Within HSE06+SOC, holes in the valence band of Bi2AsS2 in C2/m is found to have a thermopower at 300 K for a doping level of 1e+18 cm⁻³ of 176 μV/K, a thermopower at 300 K for a doping level of 1e+19 cm⁻³ of 167 μV/K and a thermopower at 300 K for a doping level of 1e+20 cm⁻³ of 43 μV/K. Within WC, VNi2Si in P21/m (at 5 GPa) is found to have a calculated energy band gap of 0.00 eV.